| compound | space group | theory | single-axis rms displacement u_rms (K, 298 K) [Å] | single-axis rms displacement u_rms (Mn, 298 K) [Å] | single-axis rms displacement u_rms (Br, 298 K) [Å] |
|---|---|---|---|---|---|
| KMnBr3 | Pnma | r²SCAN+U+rVV10 | 0.160 | 0.132 | 0.133 |